Calculated properties

Compound & Space group & Functional & Remark & Result \\
\hline
K2Li2PuS4 & #12 & r2SCAN meta-GGA & - & cell volume V 417.6 Å³; number of atoms in the cell 18; volume per atom 23.20 Å³ \\
Ag2In & #12 & DFT (PBEsol) & - & cell volume V (Z = 4) 221.9 Å³ \\
Pb2SeTe & Fd-3m & HSE06 hybrid DFT & - & cell volume V (64 atoms) 2038 Å³ \\
AgAlS2 & #33 & HSE06 hybrid DFT & - & cell volume V 343.8 Å³; number of formula units Z 4 \\
Mn3Si2Te6 & #163 & MACE-MPA-0 (machine-learned potential) & not the ground state & cell volume V (22 atoms) 620.6 Å³ \\
Ti7Mo6 & #166 & r2SCAN meta-GGA & - & cell volume V (hexagonal axes) 651.8 Å³; number of formula units Z 3 \\
Sc2RuAu & #225 & OFR2 & - & cell volume V (16 atoms) 278.9 Å³ \\
Ba2Zn2Sn & #15 & HSE06 hybrid DFT & - & cell volume V 624.3 Å³; number of formula units Z 4; volume per atom 31.22 Å³ \\
Ba2Au12Al7 & #174 & r2SCAN meta-GGA & - & cell volume V 406.6 Å³; number of formula units Z 1 \\
Cs2RbSbF6 & #225 & PET-MAD-S 1.6 (machine-learned potential) & - & cell volume V (Z = 4) 905.9 Å³ \\
Hf4GeSb7 & #6 & r2SCAN meta-GGA & - & cell volume V (Z = 1) 277.1 Å³ \\
Au2Cu2InSn & I4mm & r2SCAN meta-GGA & - & cell volume V 214.9 Å³; number of formula units Z 2 \\
RbCaSbCl6 & #149 & r2SCAN meta-GGA & - & cell volume V (9 atoms) 306.9 Å³ \\
LaYCN2O2 & #156 & r2SCAN meta-GGA & - & cell volume V (7 atoms) 107.0 Å³; volume per atom 15.29 Å³ \\
Mn3PtN & P-4m2 & HSE06 hybrid DFT & - & cell volume V (5 atoms) 66.73 Å³; volume per atom 13.35 Å³ \\
La11Co4Tl4In5 & #65 & DFT (PBE) & - & cell volume V 1321 Å³; number of atoms in the cell 48 \\
CsPt2Se3 & #166 & DFT (PBE) & - & cell volume V (hexagonal axes) 1081 Å³; number of formula units Z 6 \\
NiMo & #187 & DFT (PBEsol) & - & cell volume V 25.92 Å³; number of formula units Z 1 \\
PtPdNi2 & #12 & DFT (PBEsol) & - & cell volume V (8 atoms) 102.9 Å³; volume per atom 12.86 Å³ \\
Ca9Sn3O2 & #164 & r2SCAN meta-GGA & - & cell volume V (Z = 1) 348.9 Å³ \\
Sc3BiAs4O16 & #3 & HISS & - & cell volume V (Z = 1) 267.3 Å³ \\
Sc3Pd2CuIn3 & #189 & r2SCAN meta-GGA & - & cell volume V (9 atoms) 170.0 Å³; volume per atom 18.89 Å³ \\
Cu3Au-type TiIr3 & - & DFT (PBEsol) & - & cell volume V 56.32 Å³; number of atoms in the cell 4; volume per atom 14.08 Å³ \\
HfCd8Sn3Ge4P16 & #82 & r2SCANh & - & cell volume V (64 atoms) 1525 Å³; volume per atom 23.83 Å³ \\
Hf2Pd3Si4 & #164 & PET-OMat-S (machine-learned potential) & - & cell volume V 162.9 Å³; number of atoms in the cell 9; volume per atom 18.10 Å³ \\
IrAsO4 & #109 & PET-OMat-S (machine-learned potential) & - & cell volume V (24 atoms) 260.4 Å³; volume per atom 10.85 Å³ \\
Ta & Fm-3m & MACE-MPA-0 (machine-learned potential) & - & cell volume V 74.45 Å³; number of atoms in the cell 4 \\
Ti2NbV3N6 & #146 & r2SCAN meta-GGA & - & cell volume V (hexagonal axes) 338.7 Å³; number of atoms in the cell 36; volume per atom 9.409 Å³ \\
Mg3ZnSe4 & #8 & SevenNet-l3i5 (machine-learned potential) & - & cell volume V 419.9 Å³; number of formula units Z 2; volume per atom 26.24 Å³ \\
Ti2Zr2CN3 & R-3m & rev-vdW-DF2 & - & cell volume V (hexagonal axes, 24 atoms) 263.6 Å³ \\
AsAlNP & #25 & rSCAN & - & cell volume V (Z = 1) 62.34 Å³; volume per atom 15.59 Å³ \\
PbCd4Se5 & #44 & DFT-LDA & - & cell volume V 582.3 Å³; number of formula units Z 2 \\